| crystal | space group | method | result |
|---|---|---|---|
| Ag3ZnYBa | Cc | PET-OMat-S (machine-learned potential) | formation energy -0.24 eV/atom |
| Rb2PdF5 | P4/mmm | r2SCAN | effective mass of electrons along the crystallographic c axis 0.25 m₀ |